DFT results

Task: estimate the r2SCAN+rVV10 result for the thallium tin selenide TlSn2Se3 (Immm, #71).
Answer: transport spin polarization (negative if minority spins dominate) 0.00 %, root mean square Fermi velocity 6.82 10⁵ m/s, min. plasma freq. over all directions 3.67 eV, resistivity × mean free path (ρλ) 19.9 10⁻¹⁶ Ω m², ρλ along the best axis 13.5 10⁻¹⁶ Ω m² and resistivity times electron mean free path along the axis where the product is largest 27.1 10⁻¹⁶ Ω m²

Q: What does r2SCAN+rVV10 give for IrBi2 (Pnnm)?
A: The transport spin polarization (negative if minority spins dominate) is 0.00 %, the root mean square Fermi velocity is 6.50 10⁵ m/s, the min. plasma freq. over all directions is 3.39 eV, the resistivity × mean free path (ρλ) is 21.1 10⁻¹⁶ Ω m², the ρλ along the best axis is 16.5 10⁻¹⁶ Ω m² and the resistivity times electron mean free path along the axis where the product is largest is 28.1 10⁻¹⁶ Ω m².

Task: estimate the r2SCAN+rVV10 result for intermetallic Ag2Hg (Immm, #71).
Answer: transport spin polarization (negative if minority spins dominate) 0.00 %, root mean square Fermi velocity 14.14 10⁵ m/s, min. plasma freq. over all directions 8.60 eV, resistivity × mean free path (ρλ) 9.0 10⁻¹⁶ Ω m², ρλ along the best axis 8.4 10⁻¹⁶ Ω m² and resistivity times electron mean free path along the axis where the product is largest 9.6 10⁻¹⁶ Ω m²

Q: What does r2SCAN+rVV10 give for Bi3Sb2Te2 (C2/m, #12)?
A: The transport spin polarization (negative if minority spins dominate) is 0.00 %, the root mean square Fermi velocity is 5.75 10⁵ m/s, the min. plasma freq. over all directions is 2.40 eV, the resistivity × mean free path (ρλ) is 25.7 10⁻¹⁶ Ω m², the ρλ along the best axis is 15.2 10⁻¹⁶ Ω m² and the resistivity times electron mean free path along the axis where the product is largest is 47.4 10⁻¹⁶ Ω m².